Formula & Symmetry & Theory & Remark & Net magnetic moment [μB/formula unit] \\
\hline
cubic scandia & Ia$\bar{3}$ & r2SCAN+rVV10 & - & 0.00 \\
LiCdTl & I4mm & r²SCAN & - & 0.00 \\
RbOH & Cmc21 & r²SCAN & - & 0.00 \\
tantalum trifluoride (TaF$_3$) & P$\bar{6}$2m & r2SCAN+rVV10 & the magnetic order is undecided & 1.0 \\
Ag$_2$CuCo & P4/mmm & LDA & another spin order may be lower & 1.6 \\
L12 Rh$_3$Th & - & revPBE & - & 0.00 \\
ReSrF$_6$ & Fm$\bar{3}$m & r2SCAN+rVV10 & other calculations of this phase find no net moment & 3.00 \\
CuPd$_2$Co$_2$ & I4mm & r²SCAN & another spin order may be lower & 4.20 \\
InCo$_2$Hf$_2$ & Immm & r²SCAN & - & 1.54 \\
Ga$_4$Co$_2$Mn & P4/mmm & MVS & other calculations of this phase find no net moment & 3.23 \\
CaSrSi$_3$ & Cmcm & LDA & - & 0.00 \\
chromium thiophosphate (CrPS$_4$) & C2/m & r2SCAN+rVV10 & other calculations of this phase find no net moment & 3.00 \\
VSbF$_8$ & C2/m & r2SCAN+rVV10 & - & 0.00 \\
Sn$_2$Tl$_4$FeSc$_2$ & I4/mmm & GGA-PBEsol & another spin order may be lower & 0.94 \\
SnZrS$_3$ & Pnma & r2SCAN+rVV10 & - & 0.00 \\
Pt$_5$Mn & P4/mmm & GGA-PBEsol & not the ground state & 3.41 \\
Sr2TiVN4 & P4/nmm & r²SCAN & - & 0.00 \\
In$_3$Zn$_2$Li$_2$P$_5$ & I$\bar{4}$m2 & r2SCAN+rVV10 & - & 0.00 \\
TiRb$_3$Cl$_6$ & R$\bar{3}$ & r²SCAN & another spin order may be lower & 1.0 \\
ErRbO$_2$ & R$\bar{3}$m & r²SCAN & 4f moments left out & 0.00 \\
BeHg$_2$Cu$_5$Ge$_2$Te$_{10}$ & I$\bar{4}$ & r²SCAN & - & 0.00 \\
Zn$_4$Ni$_3$Mn & P4/mmm & WC & another spin order may be lower & 2.81 \\
GaNiF$_6$ & P$\bar{1}$ & r2SCAN+U & the magnetic order is undecided & 0.00 \\
SnCuPdRh & I$\bar{4}$m2 & r²SCAN & - & 0.00 \\